Simulation summary

Compound & Symmetry & System & Functional & Remark & Result \\
\hline
AlGa5P4Sb2 & #25 & (001) biaxial strain, ε = +0.75% & B1WC & - & calculated minimum direct band gap 1.113 eV \\
Fe4OF6 & #15 & - & r²SCAN+U & - & magnetic moment per atom 0.0 μB/atom \\
Ge2O7S & #31 & - & r2SCAN & - & electronic band gap at the r2SCAN level without SOC 4.20 eV \\
InCuBa3 & #12 & - & r2SCAN & - & electron occupation of the 5p subshell per indium atom 3.0; normalized first moment of the occupied In 5p projected density of states about EF -0.83 eV \\
TiTbGe & #139 & - & r2SCAN & - & total magnetization excluding 4f moments 1.89 μB per formula unit; magnetisation excluding the 4f contribution 0.35 T; degree of spin polarisation at the Fermi energy in per cent (4f moments omitted) 34 \\
AuF & #11 & electrons & r²SCAN + SOC & The undoped crystal's own electrons and holes change the coefficient by 10 μV/K or more up to 10²⁰ per cm³ at 300 K, up to 10²¹ at 600 K and up to 10²¹ at 900 K, and the second set's often at heavier doping and lower temperature too. Those values, of which some even have their sign reversed, hang on the overlap, and on giving electrons and holes the same relaxation time. r2SCAN can close a real gap. HSE06 gives these bands a gap of 0.23 eV & maximum PF/τ at room temperature 11 ×10¹⁰ W/(m K² s); maximum PF/τ at 600 K 27 ×10¹⁰ W/(m K² s); maximum PF/τ at 900 K 26 ×10¹⁰ W/(m K² s) \\
Mn3Al4 & C2/m & - & r2SCAN & - & magnetic moment per atom 0.0 μB/atom \\
USbAsO6 & - & sheet, under an in-plane biaxial strain of +2% & HISS & doubtful & electron affinity (EA) 2.8 eV \\
PdRb2ICl3 & #38 & - & r²SCAN+rVV10 & - & convex hull distance ΔE_hull 24 meV atom⁻¹; crystal binding energy relative to isolated atoms 3.16 eV per atom; volumetric mass density 3.62 g/cc; DFT+SOC formation energy -1.517 eV per atom \\
AlBiSeCl4 & #82 & - & r²SCAN + SOC & - & valence-band spin splitting 0.00 meV; CB spin splitting 2 meV \\
Ni3CoSc4(110) surface & #123 & film thickness 4.4 Å & r2SCAN & - & mean density of states in a window of roughly ±0.2 eV centred on EF 0.834 states/eV per atom; spin polarization near the Fermi level -17.49 %; maximum atom-resolved spin moment 1.187 μ_B \\
GaSc3O6 & #148 & - & r2SCAN & - & mean atomic volume 11 Å^3/atom \\